Simulation summary

crystal; symmetry; system; method; phonon cutoff energy [meV]
Mg4RhPtSi2; P-6m2, no. 187; -; r2SCAN meta-GGA; 51
Tb2Au2In; P4/mbm; -; r2SCAN meta-GGA; 18
ordered Mg0.125Zn0.875Se; F-43m, no. 216; holes in the valence band; PBEsol on HSE06 bands+SOC; 39
ThNi2B2C; I4/mmm; -; r2SCAN meta-GGA; 150
MgTaRuRh; F-43m, no. 216; -; r2SCAN meta-GGA; 43